Simulation summary

Q: What does r²SCAN give for Co7Mn4Si4 (P-43m)?
A: The cell volume (Z = 1) is 170.4 Å³ and the volume per atom is 11.36 Å³.

Q: What does r²SCAN give for RuAg3Co2 (P3m1)?
A: The cell volume (Z = 1) is 88.12 Å³ and the volume per atom is 14.69 Å³.